DFT results

1. MnSiN2 (P63/mmc): r2SCAN+SOC (remark: not the ground state) net moment 2.99 μB/formula unit
2. Hf4NaP5 (I4/m): DFT (r2SCAN) net magnetic moment 0.00 μB per formula unit